First-principles data

Formula; Space group; Theory; Result
LaN2; Fm-3m; PET-OMAD-S (machine-learned potential); "cell volume (12 atoms) 186.9 Å³; volume per atom 15.58 Å³"
WCo2GeSi2; P4mm; DFT (PBEsol); cell volume (6 atoms) 72.22 Å³
LaMg6Al2; P4/mmm; HSE06 hybrid DFT; "cell volume 210.8 Å³; number of formula units Z 1; volume per atom 23.43 Å³"
LaNiZn; P-62m; DFT (PBEsol); "cell volume 170.8 Å³; number of atoms in the cell 9"